DFT results

DFT (PBEsol) run on ordered ZnS0.4Se0.4Te0.2 (space group #160), under biaxial strain of -1.5% in the (10-10) plane finished: lowest ω_opt(Γ) (< 0 if imaginary) = 32.18 cm-1
MACE-MPA-0 (machine-learned potential) run on 15R-SiC, (11-20) in-plane biaxial strain of +1.6%, no out-of-plane cell relaxation finished: lowest ω_opt(Γ) (< 0 if imaginary) = 155.6 cm-1
PET-OMAD-S (machine-learned potential) run on barium gold arsenide (Ba2AuAs) (space group #166) finished: lowest ω_opt(Γ) (< 0 if imaginary) = 56.58 cm-1, average κ_L at 300 K = 1.316 W/m-K, κ_L (⊥ c, 300 K) = 1.373 W/m-K, c-axis phonon thermal conductivity κ_ph at T = 300 K = 1.202 W/m-K, average lattice thermal conductivity of the isotopically pure crystal at 300 K = 1.317 W/m-K
BEEF-vdW run on Sc2TeS (space group P63/mmc) finished: lowest ω_opt(Γ) (< 0 if imaginary) = 79.49 cm-1
MACE-MPA-0+D3(BJ) (machine-learned potential) run on SrCaSb4O8 (space group Cm) finished: lowest ω_opt(Γ) (< 0 if imaginary) = 35.50 cm-1
DFT (PBEsol) run on Fe2PtCo2NiGa2 (space group #115) finished: lowest ω_opt(Γ) (< 0 if imaginary) = 106.7 cm-1